Computed values

With HSE06, we obtain for the point defect V_{Sn} in rutile stannic oxide (remark: v_Sn can rearrange into a lower defect) a metastable (-2/-3) defect level above the top of the valence band of 2.21 eV and a metastable (-2/-3) defect level below the bottom of the conduction band of 0.63 eV.